Computed values

formula, symmetry, case, theory, remark, result
monoclinic PdC10N2H10I2, "C2/m, #12", -, r²SCAN+rVV10, -, dE_g/dP -250 meV/GPa; computed dE_g/d ln V 2.20 eV; computed V(∂Eg^dir/∂V) 2.19 eV; bulk modulus of elasticity 8.8 GPa
rhombohedral Ba3WO6, "R-3, #148", -, r²SCAN, -, modulus of rigidity 22.4 GPa; elastic modulus 61.9 GPa; Poisson's ratio σ 0.38; crystallographic density Dx 6.22 g/cm3; bulk modulus of elasticity 87.7 GPa; A^U 0.77
CuC3N3H4Cl, P-1, -, r²SCAN+rVV10 shifted to the HSE06 gap, -, principal refractive index at 589 nm (axis inclined 48° to c) 1.66; index of refraction at 589 nm for light polarized almost perpendicular to the ac-plane 1.87; refractive index for 589 nm light polarised at an angle of 24° to the a-axis 1.98
tetragonal Ga2AsP(001) [zincblende (100)]/cubic MgSe(100) heterojunction, -, -, r²SCAN+rVV10 with HSE06 band edges, -, valence-band edge of the film above that of the substrate 1.39 eV; conduction-band edge of the film above that of the substrate 0.61 eV
(21-30)-oriented trigonal LiCu2Si3P3S3 surface, "P31m, #157", -, r²SCAN, may be polar, surface energy σ 0.8 J/m2
Nd3Rh4Sn13, Pm-3n, 119Sn Mössbauer spectrum, r²SCAN, -, mean isomer shift δ with respect to CaSnO3 or SnO2 2.15 mm/s
Ba3Sn2O7, Cmmm, "(010) surface, ending in O over Ba", r²SCAN+rVV10, -, tensile surface stress τ averaged over in-plane directions 0.3 N/m
orthorhombic ErAsSe, "Pnma, #62", T = 600 K, r²SCAN, -, median velocity of phonons carrying heat along the worst-conducting direction 1.5 km s⁻¹; median lifetime of the phonons responsible for heat conduction along the hardest heat-flow direction 5.9 ps
tetragonal Ba4OF6, "P42/nmc, #137", T = 300 K, r²SCAN, -, κph 4.1 W/m·K; phonon thermal conductivity of the isotopically pure crystal 4.1 W/m·K; κ_lat (grain size 100 nm) 2.6 W/m·K; lattice thermal diffusivity 2.3 mm²/s; isochoric heat capacity per unit volume 1.79 MJ/(m³ K); heat-capacity-weighted relative anharmonic linewidth (% of phonon frequency) 3.2
Zr2AgAl, I4/mmm, -, rev-vdW-DF2, doubtful: it includes the strain energy of another functional's geometry, E_f -0.3 eV atom⁻¹
orthorhombic La2CoCuAu, "Cmcm, #63", -, r²SCAN, -, resistivity–mean free path product along the worst axis 25.8 ×10⁻¹⁶ Ω m²; transport spin polarisation 15 %
pyrochlore Nd2Sn2O7, -, -, r²SCAN shifted to the HSE06 gap, 4f levels left out, long-wavelength index of refraction 1.97; optical permittivity ε_opt 3.89; n(589 nm) 2.01; Abbe's number 39; photon energy at which the direct absorption coefficient reaches 1 μm⁻¹ 4.98 eV; computed absorption onset energy minus bandgap 0.53 eV
tetragonal SrAgGaGe2, "I-4m2, #119", -, r²SCAN, -, position of the reflectivity dip 410 nm; reflectivity at the bottom of the spectral dip 51 %
Cu2CdSiTe2Se2, Fmm2, -, r²SCAN+rVV10, -, energy spacing of the two uppermost valence bands 0.05 eV
FeB-type ZrGe, -, -, r²SCAN, -, longest center-to-vertex distance in the Ge coordination polyhedron 3.050 Å
orthorhombic BaSrCo2Ga2Sn4, "Amm2, #38", at the lattice parameters of BaSrPt2Ga2Sn4, r²SCAN, -, min. optical phonon freq. at Γ (imag. as negative) 34.48 1/cm
Sc2SiSe, I41/amd, -, HSE, -, computed electronic band gap 0.0 eV
NbRuRhGa, I-4m2, -, r²SCAN, -, principal EFG component Vzz at the Nb site -0.38 ×10²¹ V/m²; niobium electric field gradient (EFG) asymmetry parameter 0.00; Nb quadrupolar coupling constant CQ (absolute value) 2.97 MHz; max. NQR freq. (Nb) 0.495 MHz; principal EFG component Vzz at the Ru site 2.70 ×10²¹ V/m²; ruthenium electric field gradient (EFG) asymmetry parameter 0.00
triclinic BaAg2SnSe3S, "P1, #1", -, HSE06+SOC, -, "Seebeck coefficient S (undoped, DOS scattering, 600 K) -334 μV/K; Seebeck coefficient S (undoped, DOS scattering, 900 K) -184 μV/K"
tetragonal PbSnSe2, "P4/mmm, #123", -, GGA-PBEsol, without LO-TO splitting, highest-frequency Γ mode without LO–TO splitting 103 1/cm
monoclinic K2Li2NpO4, "C2/m, #12", -, r²SCAN, -, absolute local spin moment on Np including SOC 2.42 μB
monoclinic MnFe(PO4)2, "P21/m, #11", -, r²SCAN+U shifted to the HSE06 gap, -, refractive index for 589 nm light polarised at an angle of 28° to the a-axis 1.86; refractive index n along [010] at λ = 589 nm 1.97; principal refractive index at 589 nm (axis inclined 29° to c) 2.01
tetragonal Cs2BaSrCl6, "P4/m, #83", -, LDA, doubtful: it includes the strain energy of another functional's geometry, E_f -2.4 eV atom⁻¹
trigonal CsCaYBr6, "P-31c, #163", -, HSE, -, computed electronic band gap 5.9 eV